compound  symmetry  method  result
hafnium titanate  C2  DFT (PBE)  unit-cell volume (12 atoms) 154.2 Å³
Mg30NbVO32  P4/mmm  r2SCAN+U  cell volume (64 atoms) 604.8 Å³
AgAl3  P4/nmm  DFT (PBEsol)  unit cell volume (Z = 2) 130.2 Å³; volume per atom 16.27 Å³
Pt3Ag  C2/m  hybrid DFT (HSE06)  volume of the unit cell 124.6 Å³; number of formula units Z 2; volume per atom 15.57 Å³
Sc3Ga2Al3N8  Cmm2  PET-OMAD-S (machine-learned potential)  unit cell volume 384.8 Å³; number of formula units Z 2; volume per atom 12.03 Å³
CsAgO  Cmcm  r2SCAN+rVV10  unit cell volume 347.0 Å³; number of atoms in the cell 12
Ag8AlGa3  Cm  DFT (r2SCAN)  volume of the unit cell 402.9 Å³; number of atoms in the cell 24; volume per atom 16.79 Å³
CdHgS2  R3m  PET-OMAD-S (machine-learned potential)  volume of the conventional unit cell (hexagonal axes, 24 atoms) 600.5 Å³
cubic neodymium aluminum oxide  -  MACE-MPA-0 (machine-learned potential)  unit cell volume 53.78 Å³; number of atoms in the cell 5
Ti3MoCu2  P4/mmm  PET-OMat-S (machine-learned potential)  volume of the conventional unit cell 90.25 Å³; number of formula units Z 1; volume per atom 15.04 Å³
AgAl  Fd-3m  DFT (PBEsol)  volume of the unit cell (32 atoms) 519.5 Å³
ZrTi6N7  C2/m  GFN1-xTB (tight binding)  volume of the unit cell (Z = 2) 259.0 Å³
LaGdCu2O2Te2  P4mm  DFT (r2SCAN)  unit cell volume (Z = 1) 157.8 Å³
La3SnSi  I4/mcm  r2SCAN+rVV10  unit cell volume 2410 Å³; number of formula units Z 16
MoSi2-type Au2Al  -  DFT (r2SCAN)  cell volume 98.25 Å³; number of atoms in the cell 6
LiCuHgI4  P222  MACE-MPA-0 (machine-learned potential)  unit cell volume (7 atoms) 260.8 Å³
WVO4  P-421m  DFT (PBEsol)  unit cell volume 123.3 Å³; number of atoms in the cell 12
Mn2AuAl  P4/mmm  DFT (PBE)  cell volume 60.59 Å³; number of atoms in the cell 4; volume per atom 15.15 Å³
CsGaSe2  C2/c  DFT (PBEsol)  conventional cell volume 532.3 Å³; number of formula units Z 4
Rh3In  Pm-3m  r2SCAN+SOC  unit cell volume (Z = 1) 60.36 Å³
Ra2MgPuO6  Fm-3m  r2SCAN+U  unit cell volume (40 atoms) 606.8 Å³
calcium gallium sulfide  Cccm  DFT (PBEsol)  unit-cell volume (Z = 4) 598.2 Å³
dibismuth tritelluride  R-3m  PBEsol+D3(BJ)  volume of the conventional unit cell (hexagonal axes, 15 atoms) 486.3 Å³; volume per atom 32.42 Å³
CoV2O6  C2/m  DFT (PBE)  conventional cell volume 239.6 Å³; number of atoms in the cell 18
SnSi2Ge3  Imm2  PET-OMAD-S (machine-learned potential)  conventional cell volume (Z = 2) 280.3 Å³; volume per atom 23.36 Å³
LaZrO2  P3  DFT (r2SCAN)  unit cell volume 1277 Å³; number of formula units Z 19; volume per atom 16.80 Å³
YZrTiNi9  R3m  SevenNet-l3i5 (machine-learned potential)  unit-cell volume (hexagonal axes) 480.5 Å³; number of atoms in the cell 36; volume per atom 13.35 Å³
NH4CuWSe4  P1  r2SCAN+rVV10  unit cell volume 190.3 Å³; number of atoms in the cell 11
Cr2Re  Fd-3m  DFT (r2SCAN)  unit-cell volume (Z = 8) 296.9 Å³; volume per atom 12.37 Å³
PdSiGe  I-4m2  DFT (PBEsol)  unit cell volume 101.1 Å³; number of formula units Z 2
Li5Ni13O18  I41/amd  r2SCAN+U  volume of the unit cell 1250 Å³; number of atoms in the cell 144
Rb2PuI2Br4  C2/m  r2SCAN+rVV10  unit-cell volume 688.0 Å³; number of formula units Z 2